First-principles data

Compound, Symmetry, Theory, Result
La2Rh2Zn, C2/c, r2SCAN meta-GGA, interband part of Im ε(ω) at a photon energy of 3 eV 17; interband part of Im ε(ω) at a photon energy of 5 eV 7.6
ScZn2Sn2, No. 63, r2SCAN meta-GGA, interband part of Im ε(ω) at a photon energy of 0.5 eV 87; interband part of Im ε(ω) at a photon energy of 0.75 eV 60; interband part of Im ε(ω) at a photon energy of 1 eV 50; interband part of Im ε(ω) at a photon energy of 1.25 eV 44; interband part of Im ε(ω) at a photon energy of 1.5 eV 38; interband part of Im ε(ω) at a photon energy of 2 eV 33
Sr3LaPd8, No. 160, r2SCAN meta-GGA, interband part of Im ε(ω) at a photon energy of 0.5 eV 24; interband part of Im ε(ω) at a photon energy of 0.75 eV 21; interband part of Im ε(ω) at a photon energy of 1 eV 29; interband part of Im ε(ω) at a photon energy of 1.25 eV 26; interband part of Im ε(ω) at a photon energy of 1.5 eV 27; interband part of Im ε(ω) at a photon energy of 2 eV 23
Ca2LaMgN, P4/mmm, r²SCAN+rVV10, interband part of Im ε(ω) at a photon energy of 0.5 eV 35; interband part of Im ε(ω) at a photon energy of 0.75 eV 28; interband part of Im ε(ω) at a photon energy of 1 eV 18; interband part of Im ε(ω) at a photon energy of 1.25 eV 9.4; interband part of Im ε(ω) at a photon energy of 1.5 eV 6.5; interband part of Im ε(ω) at a photon energy of 2 eV 9.9
Co3InB, Pm-3m, r2SCAN meta-GGA, interband part of Im ε(ω) at a photon energy of 3 eV 11; interband part of Im ε(ω) at a photon energy of 5 eV 10
Sc4Pt3, No. 148, r2SCAN meta-GGA, interband part of Im ε(ω) at a photon energy of 3 eV 9.1; interband part of Im ε(ω) at a photon energy of 5 eV 9.9
Sr2AgAs2, No. 12, r²SCAN+rVV10, interband part of Im ε(ω) at a photon energy of 0.5 eV 0.24; interband part of Im ε(ω) at a photon energy of 0.75 eV 1.4; interband part of Im ε(ω) at a photon energy of 1 eV 1.7; interband part of Im ε(ω) at a photon energy of 1.25 eV 2.1; interband part of Im ε(ω) at a photon energy of 1.5 eV 5.0; interband part of Im ε(ω) at a photon energy of 2 eV 9.4
ScTi5Ir6, Immm, r2SCAN meta-GGA, interband part of Im ε(ω) at a photon energy of 0.5 eV 20; interband part of Im ε(ω) at a photon energy of 0.75 eV 20; interband part of Im ε(ω) at a photon energy of 1 eV 23; interband part of Im ε(ω) at a photon energy of 1.25 eV 25; interband part of Im ε(ω) at a photon energy of 1.5 eV 25; interband part of Im ε(ω) at a photon energy of 2 eV 32
Mo3SnN, No. 221, r2SCAN meta-GGA, interband part of Im ε(ω) at a photon energy of 0.5 eV 105; interband part of Im ε(ω) at a photon energy of 0.75 eV 54; interband part of Im ε(ω) at a photon energy of 1 eV 40; interband part of Im ε(ω) at a photon energy of 1.25 eV 39; interband part of Im ε(ω) at a photon energy of 1.5 eV 47; interband part of Im ε(ω) at a photon energy of 2 eV 34
Ti4MoFe3, No. 123, r2SCAN meta-GGA, interband part of Im ε(ω) at a photon energy of 3 eV 29; interband part of Im ε(ω) at a photon energy of 5 eV 11
MgZrAu, No. 189, r2SCAN meta-GGA, interband part of Im ε(ω) at a photon energy of 3 eV 11; interband part of Im ε(ω) at a photon energy of 5 eV 5.4
Hf4SnC2Sb, No. 187, r2SCAN meta-GGA, interband part of Im ε(ω) at a photon energy of 3 eV 13; interband part of Im ε(ω) at a photon energy of 5 eV 11
Y2NbIr4Ga3, No. 115, r2SCAN meta-GGA, interband part of Im ε(ω) at a photon energy of 0.5 eV 43; interband part of Im ε(ω) at a photon energy of 0.75 eV 39; interband part of Im ε(ω) at a photon energy of 1 eV 29; interband part of Im ε(ω) at a photon energy of 1.25 eV 23; interband part of Im ε(ω) at a photon energy of 1.5 eV 26; interband part of Im ε(ω) at a photon energy of 2 eV 18
Sc3WC3, No. 63, r2SCAN meta-GGA, interband part of Im ε(ω) at a photon energy of 3 eV 9.1; interband part of Im ε(ω) at a photon energy of 5 eV 8.6
SrPt6Al12, No. 166, r2SCAN meta-GGA, interband part of Im ε(ω) at a photon energy of 3 eV 20; interband part of Im ε(ω) at a photon energy of 5 eV 7.1
ScCoAl4, No. 63, r2SCAN meta-GGA, interband part of Im ε(ω) at a photon energy of 0.5 eV 48; interband part of Im ε(ω) at a photon energy of 0.75 eV 46; interband part of Im ε(ω) at a photon energy of 1 eV 37; interband part of Im ε(ω) at a photon energy of 1.25 eV 31; interband part of Im ε(ω) at a photon energy of 1.5 eV 29; interband part of Im ε(ω) at a photon energy of 2 eV 25